Computed values

NiPd7 in Fm-3m, double counting: fixed, bands: r2scan, kelvin: 600 by r²SCAN+DMFT at 600 K with a fixed double counting -> proportion of states on the magnetic ions at the poorer edge of the DMFT band gap, defined as 0 if the gap is absent or set by a broad band 0.00 %
full-Heusler Mn2TiAl, double counting: fixed, bands: pbesol, kelvin: 600 by PBEsol+DMFT at 600 K with a fixed double counting -> proportion of states on the magnetic ions at the poorer edge of the DMFT band gap, defined as 0 if the gap is absent or set by a broad band 0.00 %
C1 Mn3 Nb3 in Fd-3m, double counting: fixed, bands: pbesol, kelvin: 600 by PBEsol+DMFT at 600 K with a fixed double counting -> proportion of states on the magnetic ions at the poorer edge of the DMFT band gap, defined as 0 if the gap is absent or set by a broad band 0.00 %
In1 O6 Ru1 Sr3 in R-3c, double counting: following, bands: pbesol, kelvin: 600 by PBEsol+DMFT at 600 K -> proportion of states on the magnetic ions at the poorer edge of the DMFT band gap, defined as 0 if the gap is absent or set by a broad band 78 %
Co1 Ni1 in R-3m, double counting: fixed, bands: pbesol, kelvin: 600 by PBEsol+DMFT at 600 K with a fixed double counting -> proportion of states on the magnetic ions at the poorer edge of the DMFT band gap, defined as 0 if the gap is absent or set by a broad band 0.00 %
C2 Ca3 Ni7 in R-3m, u: 6.0, j: 0.93, double counting: fixed, bands: pbesol, kelvin: 600 by PBEsol+DMFT at 600 K with U = 6 eV, J = 0.93 eV and a fixed double counting -> proportion of states on the magnetic ions at the poorer edge of the DMFT band gap, defined as 0 if the gap is absent or set by a broad band 0.00 %
FePd6Au in C2/m by r²SCAN+DMFT at 600 K with a fixed double counting -> proportion of states on the magnetic ions at the poorer edge of the DMFT band gap, defined as 0 if the gap is absent or set by a broad band 0.00 %, mean persistent Fe moment (DMFT) 3.10 μB
Mn1 Si2 in P4/mmm, double counting: fixed, bands: pbesol, kelvin: 600 by PBEsol+DMFT at 600 K with a fixed double counting -> proportion of states on the magnetic ions at the poorer edge of the DMFT band gap, defined as 0 if the gap is absent or set by a broad band 0.00 %, mean persistent Mn moment (DMFT) 0.47 μB